r²SCAN+U run on CaMn2O6Sn (R3) finished: pressure shift rate of the highest-frequency vibrational mode = 3.0 cm-1/GPa, mode Grüneisen parameter γ of the highest optical phonon = 0.71, lowest mode Grüneisen parameter γi, excluding modes below 50 cm-1 = 0.5, incompressibility = 142 GPa
r2SCAN meta-GGA run on GeLa2MgO6 (R-3) finished: pressure shift rate of the highest-frequency vibrational mode = 6.7 cm-1/GPa, mode Grüneisen parameter γ of the highest optical phonon = 1.54, lowest mode Grüneisen parameter γi, excluding modes below 50 cm-1 = -0.51, incompressibility = 168 GPa